DFT results

| Formula | Symmetry | System | Method | Harmonic heat capacity C$_V$ at 298 K (r2SCAN) [J/(mol K)] | experiment |
|---|---|---|---|---|---|
| filled skutterudite YFe$_4$P$_{12}$ | - | - | r²SCAN, harmonic, at constant volume | 352 | - |
| Cs$_8$Hf$_4$AsF$_{21}$ | P3m1 | - | r²SCAN, harmonic, at constant volume | 762 | - |
| Zr$_3$TcOs$_2$ | P$\bar{3}$m1 | - | r²SCAN, harmonic, at constant volume | 141.0 | - |
| wurtzite LaN | - | - | r²SCAN, harmonic, at constant volume | 43.6 | LaN (Fm-3m): heat capacity = 11 cal/(mol K) (293 K) |
| KAu$_3$S$_2$ | P$\bar{3}$m1 | element: K | r²SCAN, harmonic, at constant volume | 141.0 | - |
| NbNiB2 | Pnma | element: Ni | r²SCAN, harmonic, at constant volume | 72.0 | - |
| Na$_2$LiSn | F$\bar{4}$3m | - | r²SCAN, harmonic, at constant volume | 95.2 | - |
| Th$_3$Ti$_2$N$_6$ | I4/mmm | - | r²SCAN, harmonic, at constant volume | 221 | - |
| LiLaSiO$_4$ | I$\bar{4}$ | - | r²SCAN, harmonic, at constant volume | 120.4 | - |
| La$_3$Ge$_2$Cl | Immm | - | r²SCAN, harmonic, at constant volume | 145.2 | - |
| LiBF4 | I41/a | - | r²SCAN+rVV10, harmonic, at constant volume | 101.4 | - |
| Li2Ti2WOF14 | I41/a | - | r²SCAN+rVV10, harmonic, at constant volume | 392 | - |
| K3NaBaSb2 | R3m | element: Ba | r²SCAN+rVV10, harmonic, at constant volume | 170.8 | - |
| Cs$_2$PoI$_6$ | Fm$\bar{3}$m | element: Cs | r²SCAN+rVV10, harmonic, at constant volume | 222.3 | - |
| KSr3BiO6 | R-3c | element: Sr | r²SCAN, harmonic, at constant volume | 235 | - |
| Ca$_3$CoScO$_6$ | R$\bar{3}$c | - | r²SCAN, harmonic, at constant volume | 213 | - |